Computed values

Tl6ClBr5 (#12)
functional: GGA-PBEsol
cell volume V (Z = 2): 707.5 Å³

thorium oxyselenide (#129)
functional: r2SCAN+D4
cell volume V (Z = 2): 114.3 Å³

Rb3NbSeTe3 (R3m)
functional: LDA
cell volume V (hexagonal axes): 892.6 Å³
number of atoms in the cell: 24
volume per atom: 37.19 Å³

B2PN (P-4m2)
functional: GFN1-xTB (tight binding)
cell volume V (Z = 1): 35.47 Å³
volume per atom: 8.867 Å³

La2C2N4ClF (#6)
functional: PET-MAD-S 1.6 (machine-learned potential)
cell volume V (Z = 1): 153.2 Å³

Tb2FeGe4 (#63)
functional: GGA-PBE
cell volume V (28 atoms): 560.6 Å³
volume per atom: 20.02 Å³

MnNi3Ga (#65)
functional: r²SCAN
cell volume V: 231.2 Å³
number of formula units Z: 4

Mg6SnO8 (#225)
functional: MS1
cell volume V: 626.3 Å³
number of atoms in the cell: 60